Computed values

Hf$_{2}$ZrGa$_{4}$ (space group I4/mmm) was studied in r²SCAN, where its 4p-projected electron count per Ga site in the occupied bands equals 2.2 and its gallium 4p band centre (filled states only, Fermi level at zero) equals -3.15 eV.
Within r²SCAN+rVV10, the (102) surface of Ba5Bi2O2 (space group P4/mmm) (remark: may be polar) is found to have a γ$_{surf}$ of 0.66 J/m².
Within r²SCAN, Y2Pt4Al3Si (space group P-4m2) is found to have a shortest Pt–Al bond length of 2.45 angstrom, a shortest Pt–Si bond length of 2.48 angstrom and a shortest Y–Pt bond length of 3.15 angstrom.
Y$_{4}$PdZn$_{2}$Al (space group R$\bar{3}$m) was studied in r²SCAN, where its reflectance at a wavelength of 450 nm equals 48 %, its reflectance at a wavelength of 550 nm equals 47 %, its reflectance at a wavelength of 633 nm equals 49 % and its reflectance at a wavelength of 650 nm equals 49 %.
SrMg$_{2}$Sb$_{2}$ (space group P$\bar{3}$m1) was studied in HSE06, where its calculated smallest direct band-gap energy E$_{g}$,dir equals 2.20 eV.
Ba$_{4}$Tb$_{2}$Cd$_{3}$S$_{10}$ (space group Cmc2$_{1}$) was studied in r²SCAN+rVV10, where its stiffness matrix element C$_{11}$ equals 106 GPa, its stiffness matrix element C$_{12}$ equals 32.7 GPa, its stiffness matrix element C$_{13}$ equals 39.1 GPa, its stiffness matrix element C$_{22}$ equals 71.2 GPa, its stiffness matrix element C$_{23}$ equals 40.7 GPa and its stiffness matrix element C$_{33}$ equals 75.4 GPa.
Within r²SCAN, Ir$_{2}$NiGe (space group Fmmm) is found to have a bulk modulus B$_{0}$ of 266 GPa.
Within r²SCAN, Ag2Al3 (space group P1) is found to have a ρ × λ (worst axis) of 11.5 ×10⁻¹⁶ Ω m².
Ta$_{4}$C$_{3}$ (space group R3m) was studied in r²SCAN, where its 5d-projected electron count per Ta site in the occupied bands equals 3.8, its tantalum 5d band centre (filled states only, Fermi level at zero) equals -3.92 eV, its 2p-projected electron count per C site in the occupied bands equals 3.3 and its carbon 2p band centre (filled states only, Fermi level at zero) equals -4.86 eV.
The 119Sn Mössbauer effect in Mn$_{3}$Sn$_{5}$Br$_{16}$ (space group Cm) was studied in r²SCAN+rVV10, where its average isomer shift relative to CaSnO$_{3}$ or SnO$_{2}$ equals 4.20 mm/s.
Fr$_{2}$LiNbS$_{4}$ (space group P$\bar{1}$) was studied in r²SCAN+rVV10, where its ΔE$_{hull}$ equals 0.0 meV/atom, its crystallographic density D$_{x}$ equals 4.44 g cm⁻³ and its formation energy with SOC equals -1.444 eV atom⁻¹.
Within r²SCAN, fergusonite LuNbO4 (space group C2/c) is found to have a crystallographic density D$_{x}$ of 7.75 g cm⁻³, a formation energy with respect to competing phases of -105 meV/atom and an E$_{coh}$ per atom of 7.11 eV atom⁻¹.